DFT results

Within GGA-PBEsol, Ti3Pt12Cu in P4/mmm, no. 123 is found to have a conventional cell volume of 234.3 Å³ and a number of atoms in the cell of 16.
Within r²SCAN, Ba2Mg4In3Ga in P-4m2, no. 115 is found to have a cell volume V of 291.0 Å³ and a number of atoms in the cell of 10.
Within r2SCAN+U, MnCrSnO6 in P42nm is found to have a cell volume V of 184.5 Å³ and a number of atoms in the cell of 18.
Ta4BeSi3As4 in P-42m was studied in r²SCAN, where its unit-cell volume equals 189.1 Å³ and its number of atoms in the cell equals 12.
Within r²SCAN, CaAcPuO6 in P-31c, no. 163 is found to have a cell volume V (18 atoms) of 294.7 Å³ and a volume per atom of 16.37 Å³.
Within LDA, A15 Cr3Pt in Pm-3n, no. 223 is found to have a unit cell volume (8 atoms) of 95.99 Å³ and a volume per atom of 12.00 Å³.
Ba2OsC2 in P-3m1, no. 164 was studied in r²SCAN, where its unit cell volume (10 atoms) equals 239.8 Å³.
Ta2MoCu6Al3 in Cmmm was studied in vdW-DF3-opt1, where its volume of the unit cell equals 321.5 Å³, its number of atoms in the cell equals 24 and its volume per atom equals 13.39 Å³.
NaYNi4Si2 in P-6m2 was studied in GGA-PBEsol, where its unit cell volume (8 atoms) equals 129.0 Å³ and its volume per atom equals 16.13 Å³.
Within PET-OMat-S (machine-learned potential), Cd2AsI in R3m, no. 160 is found to have a unit cell volume (hexagonal axes) of 428.8 Å³, a number of formula units Z of 3 and a volume per atom of 35.74 Å³.
MgTe in R-3m, no. 166 was studied in PET-OMat-S+D3(BJ) (machine-learned potential), where its unit cell volume (hexagonal axes, 12 atoms) equals 381.3 Å³ and its volume per atom equals 31.77 Å³.
PtSi in P213, no. 198 was studied in GGA-PBE, where its unit cell volume (Z = 4) equals 121.8 Å³ and its volume per atom equals 15.23 Å³.
Within GGA-PBE, LiFeSiO4 in Pc, no. 7 is found to have a volume of the unit cell of 177.5 Å³ and a number of formula units Z of 2.
In4Al2NSb3As2 in Pm was studied in GGA-PBEsol, where its unit cell volume equals 319.4 Å³, its number of formula units Z equals 1 and its volume per atom equals 26.61 Å³.
Sn2TeBr2 in R-3m, no. 166 was studied in rev-vdW-DF2, where its volume of the unit cell (hexagonal axes, Z = 3) equals 502.4 Å³.
Within MACE-MPA-0+D3(BJ) (machine-learned potential), InGa3SeS3 in P3m1, no. 156 is found to have a conventional cell volume of 191.9 Å³ and a number of formula units Z of 1.
Within r2SCAN+D3(BJ)-ATM, InGa3Al2N6 in P-4m2, no. 115 is found to have a volume of the conventional unit cell of 139.2 Å³ and a number of atoms in the cell of 12.
scheelite-type BaWO4 was studied in r2SCAN+rVV10, where its volume of the unit cell (Z = 4) equals 396.3 Å³ and its volume per atom equals 16.51 Å³.
Within r2SCAN+D3(BJ), C20H17N3O3 in P1, no. 1 is found to have a cell volume V (43 atoms) of 407.2 Å³.
Within rVV10, C12H12Br2Cl2AuN2 in P-1, no. 2 is found to have a volume of the unit cell (Z = 1) of 379.4 Å³.
PbCu16Zn7Si8S32 in Cm, no. 8 was studied in r2SCANh, where its volume of the conventional unit cell (Z = 2) equals 2344 Å³ and its volume per atom equals 18.31 Å³.
Within r²SCAN, Hf3Mn2Zn in P4/mmm, no. 123 is found to have a volume of the conventional unit cell of 105.8 Å³ and a number of formula units Z of 1.
Within r²SCAN, Ta6NbMo in Cmmm, no. 65 is found to have a unit cell volume of 283.2 Å³ and a number of atoms in the cell of 16.
tetragonal CsAgCl2 was studied in rev-vdW-DF2, where its volume of the unit cell (8 atoms) equals 246.6 Å³.
ZrMoC2 in R3m, no. 160 was studied in r²SCAN, where its unit-cell volume (hexagonal axes, Z = 3) equals 140.0 Å³ and its volume per atom equals 11.67 Å³.
Within r2SCAN+U+rVV10, Fe4SI6 in C2, no. 5 is found to have a cell volume (22 atoms) of 790.7 Å³.
CuBiCl4 in C2/m, no. 12 was studied in PBE+D3(BJ), where its conventional cell volume equals 305.0 Å³ and its number of atoms in the cell equals 12.
Within r²SCAN, Cd3PFI2 in Pm, no. 6 (remark: doubtful: this method may have relaxed the cell to another structure than the given one) is found to have a unit cell volume (7 atoms) of 217.7 Å³.
WOs2Ni in P4/mmm was studied in MACE-MPA-0 (machine-learned potential), where its volume of the unit cell equals 54.77 Å³ and its number of formula units Z equals 1.
Within r²SCAN, ZrScPd4Zn6 in I4mm, no. 107 is found to have a unit cell volume (Z = 2) of 371.8 Å³.
ordered Na0.5Li0.5O in P-6m2, no. 187 was studied in TPSS, where its unit cell volume equals 43.70 Å³, its number of atoms in the cell equals 4 and its volume per atom equals 10.92 Å³.
Within r²SCAN, BaNi2P2 in I4/mmm is found to have a unit cell volume of 183.5 Å³, a number of atoms in the cell of 10 and a volume per atom of 18.35 Å³.